WMoCo6 in #25
functional: r²SCAN
net magnetic moment: 0.00 μB per formula unit

B2 MgRh
functional: PBEsol
net magnetic moment: 0.00 μB per formula unit

PoS2 in #164
functional: rev-vdW-DF2
net magnetic moment: 0.00 μB per formula unit

CoOsIr2 in #164
functional: PBEsol
net magnetic moment: 0.00 μB per formula unit

MgZnO2 in P3m1
functional: r²SCAN+rVV10
net magnetic moment: 0.00 μB per formula unit

Na6CdCl8 in #225
functional: r²SCAN
net magnetic moment: 0.00 μB per formula unit

BiNb2O7 in #14
functional: r²SCAN+rVV10
net magnetic moment: 0.00 μB per formula unit

La3Si2 in #127
functional: LDA
net magnetic moment: 0.00 μB per formula unit

Y2Bi12RuO21(TeO3) in #146
functional: r²SCAN
net magnetic moment: 0.00 μB per formula unit

AgMoO2(AsO4) in #2
functional: r²SCAN
net magnetic moment: 0.00 μB per formula unit

LuCoC2 in #38
functional: vdW-DF2
net magnetic moment: 0.00 μB per formula unit

V4Mo2O13 in #1
functional: r²SCAN+U
remark: the magnetic order is undecided
net magnetic moment: 6.00 μB per formula unit

Li2Tl3AgIn6Se12 in #12
functional: r²SCAN+rVV10
net magnetic moment: 0.00 μB per formula unit

V3BC2 in #164
functional: r²SCAN
net magnetic moment: 0.00 μB per formula unit

Sr3CoIrO6 in #15
functional: r²SCAN
net magnetic moment: 4.00 μB per formula unit

Cu3BrF4 in P-1
functional: r²SCAN+U
net magnetic moment: 0.00 μB per formula unit

Na4Sn2Ge3O12 in R-3c
functional: r²SCAN
net magnetic moment: 0.00 μB per formula unit

trirutile-type LiCoFeF6 in #102
functional: r²SCAN+U
remark: the magnetic order is undecided
net magnetic moment: 0.00 μB per formula unit

Co10Ge3O16 in #166
functional: r²SCAN+U
net magnetic moment: 12.00 μB per formula unit

Zn4Be3H4Te5 in #1
functional: r²SCAN+rVV10
net magnetic moment: 0.00 μB per formula unit

Hg2AlBr5 in C2221
functional: HSEsol
net magnetic moment: 0.00 μB per formula unit

ZrTiNi2H6 in Amm2
functional: r²SCAN
net magnetic moment: 0.00 μB per formula unit

TiMnSe4 in C2/m
functional: r²SCAN+rVV10
net magnetic moment: 3.07 μB per formula unit

MgGa2GeP4 in I-4
functional: r²SCAN+rVV10
net magnetic moment: 0.00 μB per formula unit

Co4VZrSi4 in #12
functional: PBE
remark: another spin order may be lower
net magnetic moment: 0.95 μB per formula unit

lead zinc tungstate in #146
functional: r²SCAN
net magnetic moment: 0.00 μB per formula unit

yttrium fluoroselenide in #11
functional: r²SCANh
net magnetic moment: 0.00 μB per formula unit

Sr2RuRhO6 in R-3
functional: r²SCAN
net magnetic moment: 3.00 μB per formula unit

LiScNiGe in #216
functional: PBE
net magnetic moment: 0.00 μB per formula unit

pyrite FeS2 in Pa-3
functional: r²SCAN+rVV10
net magnetic moment: 0.00 μB per formula unit

La10Ge3Sb3 in #189
functional: r²SCAN
net magnetic moment: 6.47 μB per formula unit

Y2Co2In in Immm
functional: r²SCAN
net magnetic moment: 1.96 μB per formula unit